First-principles data

Within r²SCAN, rhombohedral Ca2GaNbO6 (R3, No. 146) is found to have a volume of the conventional unit cell (hexagonal axes) of 347.1 Å³ and a number of atoms in the cell of 30.
NbV4Au5 (P4/mmm) was studied in PET-OMat-S (machine-learned potential), where its volume of the conventional unit cell (Z = 1) equals 161.5 Å³.
NiP (Pbca) was studied in r²SCAN, where its volume of the conventional unit cell equals 200.0 Å³, its number of atoms in the cell equals 16 and its volume per atom equals 12.50 Å³.
Within PET-OMAD-S (machine-learned potential), chalcopyrite magnesium silicon nitride is found to have a volume of the conventional unit cell of 170.3 Å³ and a number of formula units Z of 4.
tetragonal Ba2Au5Ga (I4mm, No. 107) was studied in r²SCAN, where its volume of the conventional unit cell (Z = 2) equals 433.0 Å³.
orthorhombic tridymite (SiO2) (C2221) was studied in PBE, where its volume of the conventional unit cell (24 atoms) equals 377.4 Å³.
Within revTPSS, tetragonal Mo2RuNi (I4/mmm, No. 139) is found to have a volume of the conventional unit cell of 109.2 Å³ and a number of formula units Z of 2.
BeHgGeSe4 (I-4) was studied in PBEsol, where its volume of the conventional unit cell (Z = 2) equals 329.0 Å³.
Within MS-PBEl, AlB2 (P6/mmm) is found to have a volume of the conventional unit cell of 26.05 Å³, a number of formula units Z of 1 and a volume per atom of 8.683 Å³.
Ge2Si (Imma) was studied in PET-MAD-S 1.6 (machine-learned potential), where its volume of the conventional unit cell equals 262.5 Å³ and its number of formula units Z equals 4.
Within LDA, cubic iron (Fe) (Fm-3m, No. 225) (remark: doubtful) is found to have a volume of the conventional unit cell of 38.64 Å³ and a number of atoms in the cell of 4.
tetragonal ErCo2Si2 (I4/mmm, No. 139) was studied in r²SCAN, where its volume of the conventional unit cell equals 141.4 Å³, its number of atoms in the cell equals 10 and its volume per atom equals 14.14 Å³.